We ran HSE on a H interstitial defect (H_i) in Al2Te5 (C2/m) and found that its (-1/+1) charge transition level above the VBM is 0.53 eV and its (-1/+1) charge transition level below the CBM is 0.90 eV. We ran r²SCAN on ZnMgCaSr (F-43m) and found that its plasma frequency is 4.82 eV, its RMS Fermi velocity is 5.80 ×10⁵ m/s and its ρλ is 13.1 ×10⁻¹⁶ Ω m².